formula	space group	method	result
potassium selenide (K2Se3)	Cmc21, No. 36	r²SCAN+rVV10	√⟨u²⟩ per Cartesian component for K at 298 K 0.156 Å; √⟨u²⟩ per Cartesian component for Se at 298 K 0.140 Å
Ba4Fe2S4I5	I4/m	r²SCAN+rVV10	√⟨u²⟩ per Cartesian component for Ba at 298 K 0.120 Å; √⟨u²⟩ per Cartesian component for Fe at 298 K 0.100 Å; √⟨u²⟩ per Cartesian component for S at 298 K 0.109 Å; √⟨u²⟩ per Cartesian component for I at 298 K 0.136 Å
half-Heusler DyNiSb	-	r2SCAN	√⟨u²⟩ per Cartesian component for Dy at 298 K 0.070 Å; √⟨u²⟩ per Cartesian component for Ni at 298 K 0.082 Å; √⟨u²⟩ per Cartesian component for Sb at 298 K 0.069 Å
NaBa3IrO6	R-3c	r2SCAN	√⟨u²⟩ per Cartesian component for Na at 298 K 0.101 Å; √⟨u²⟩ per Cartesian component for Ba at 298 K 0.083 Å; √⟨u²⟩ per Cartesian component for Ir at 298 K 0.061 Å; √⟨u²⟩ per Cartesian component for O at 298 K 0.089 Å
InGeF7	P21, No. 4	r2SCAN	√⟨u²⟩ per Cartesian component for In at 298 K 0.077 Å; √⟨u²⟩ per Cartesian component for Ge at 298 K 0.072 Å; √⟨u²⟩ per Cartesian component for F at 298 K 0.110 Å
strontium zinc platinum oxide (Sr2ZnPtO6)	R-3, No. 148	r2SCAN	√⟨u²⟩ per Cartesian component for Sr at 298 K 0.095 Å; √⟨u²⟩ per Cartesian component for Zn at 298 K 0.077 Å; √⟨u²⟩ per Cartesian component for Pt at 298 K 0.061 Å; √⟨u²⟩ per Cartesian component for O at 298 K 0.110 Å
NbO(PO4)	Pna21, No. 33	r2SCAN	√⟨u²⟩ per Cartesian component for Nb at 298 K 0.069 Å; √⟨u²⟩ per Cartesian component for P at 298 K 0.069 Å; √⟨u²⟩ per Cartesian component for O at 298 K 0.118 Å
strontium palladium platinum oxide (SrPdPt2O6)	Cmmm, No. 65	r2SCAN	√⟨u²⟩ per Cartesian component for Sr at 298 K 0.080 Å; √⟨u²⟩ per Cartesian component for Pd at 298 K 0.060 Å; √⟨u²⟩ per Cartesian component for Pt at 298 K 0.052 Å; √⟨u²⟩ per Cartesian component for O at 298 K 0.071 Å
Cu2Te2O5Br2	P-4	r2SCAN	√⟨u²⟩ per Cartesian component for Cu at 298 K 0.110 Å; √⟨u²⟩ per Cartesian component for Te at 298 K 0.101 Å; √⟨u²⟩ per Cartesian component for Br at 298 K 0.156 Å; √⟨u²⟩ per Cartesian component for O at 298 K 0.120 Å
face-centered cubic Pd	-	r2SCAN	√⟨u²⟩ per Cartesian component for Pd at 298 K 0.079 Å
barium tin telluride (Ba5SnTe6)	C2/m, No. 12	r²SCAN+rVV10	√⟨u²⟩ per Cartesian component for Ba at 298 K 0.118 Å; √⟨u²⟩ per Cartesian component for Sn at 298 K 0.174 Å; √⟨u²⟩ per Cartesian component for Te at 298 K 0.123 Å
Hf2N2Se	P63/mmc	r2SCAN	√⟨u²⟩ per Cartesian component for Hf at 298 K 0.057 Å; √⟨u²⟩ per Cartesian component for N at 298 K 0.067 Å; √⟨u²⟩ per Cartesian component for Se at 298 K 0.067 Å
B2 RuAl	Pm-3m, No. 221	r2SCAN	√⟨u²⟩ per Cartesian component for Ru at 298 K 0.059 Å; √⟨u²⟩ per Cartesian component for Al at 298 K 0.070 Å
spinel MnCr2S4	Fd-3m, No. 227	r2SCAN	√⟨u²⟩ per Cartesian component for Mn at 298 K 0.089 Å; √⟨u²⟩ per Cartesian component for Cr at 298 K 0.076 Å; √⟨u²⟩ per Cartesian component for S at 298 K 0.082 Å
cobalt scandium oxide (CoSc2O4)	Fd-3m, No. 227	r²SCAN+U	√⟨u²⟩ per Cartesian component for Co at 298 K 0.072 Å; √⟨u²⟩ per Cartesian component for Sc at 298 K 0.068 Å; √⟨u²⟩ per Cartesian component for O at 298 K 0.071 Å
swedenborgite NaBe4SbO7	-	r2SCAN	√⟨u²⟩ per Cartesian component for Na at 298 K 0.133 Å; √⟨u²⟩ per Cartesian component for Be at 298 K 0.066 Å; √⟨u²⟩ per Cartesian component for Sb at 298 K 0.047 Å; √⟨u²⟩ per Cartesian component for O at 298 K 0.070 Å
cesium zinc chloride (Cs2ZnCl4)	Pnma, No. 62	r²SCAN+rVV10	√⟨u²⟩ per Cartesian component for Cs at 298 K 0.182 Å; √⟨u²⟩ per Cartesian component for Zn at 298 K 0.149 Å; √⟨u²⟩ per Cartesian component for Cl at 298 K 0.193 Å
ferroselite (FeSe2)	-	r2SCAN	√⟨u²⟩ per Cartesian component for Fe at 298 K 0.056 Å; √⟨u²⟩ per Cartesian component for Se at 298 K 0.059 Å
strontium magnesium aluminum nitride (SrMg2Al2N4)	Cm, No. 8	r2SCAN	√⟨u²⟩ per Cartesian component for Sr at 298 K 0.079 Å; √⟨u²⟩ per Cartesian component for Mg at 298 K 0.069 Å; √⟨u²⟩ per Cartesian component for Al at 298 K 0.060 Å; √⟨u²⟩ per Cartesian component for N at 298 K 0.068 Å
monoclinic wolframite-type CuWO4	-	r2SCAN	√⟨u²⟩ per Cartesian component for Cu at 298 K 0.076 Å; √⟨u²⟩ per Cartesian component for W at 298 K 0.061 Å; √⟨u²⟩ per Cartesian component for O at 298 K 0.080 Å
hafnium sulfide (HfS2)	Fd-3m, No. 227	r2SCAN	√⟨u²⟩ per Cartesian component for Hf at 298 K 0.092 Å; √⟨u²⟩ per Cartesian component for S at 298 K 0.088 Å
CaIn2 intermetallic	P63/mmc, No. 194	r2SCAN	√⟨u²⟩ per Cartesian component for Ca at 298 K 0.110 Å; √⟨u²⟩ per Cartesian component for In at 298 K 0.100 Å
magnesium zinc oxide (Mg2ZnO3)	Cmc21, No. 36	r2SCAN	√⟨u²⟩ per Cartesian component for Mg at 298 K 0.078 Å; √⟨u²⟩ per Cartesian component for Zn at 298 K 0.080 Å; √⟨u²⟩ per Cartesian component for O at 298 K 0.079 Å